MnNbVO6 (P1); GGA-PBEsol; volume of the conventional unit cell 124.4 Å³; number of formula units Z 1
CuHgAl4 (P4/mmm); GGA-PBEsol; cell volume V 106.3 Å³; number of atoms in the cell 6
LaPt2Au3 (P6/mmm); r²SCAN; cell volume V 119.9 Å³; number of formula units Z 1; volume per atom 19.99 Å³
Ta2O5 (Pbam); GGA-PBEsol; unit cell volume (14 atoms) 243.8 Å³; volume per atom 17.42 Å³
LaGaN2 (P3121); r²SCAN; unit-cell volume 182.6 Å³; number of atoms in the cell 12
C18H24MgN2O10 (P-1); r²SCAN+rVV10; unit-cell volume (Z = 1) 503.2 Å³; volume per atom 9.150 Å³
Fe6BP2 (P-62m); revTPSS; volume of the unit cell (Z = 1) 90.90 Å³; volume per atom 10.10 Å³
PbSn5Se6 (C2/m); WC; cell volume V (24 atoms) 656.2 Å³
FeAl3Si2 (Pbcn); GGA-PBEsol; volume of the conventional unit cell (24 atoms) 340.1 Å³; volume per atom 14.17 Å³
Y3AlO6 (R3); GGA-PBE; conventional cell volume (hexagonal axes, Z = 3) 385.8 Å³
strontium carbide-II (C2/c); r²SCAN; unit cell volume (12 atoms) 231.0 Å³; volume per atom 19.25 Å³
Pb4CdS4Se (R3m); MACE-MPA-0 (machine-learned potential); volume of the conventional unit cell (hexagonal axes) 793.0 Å³; number of formula units Z 3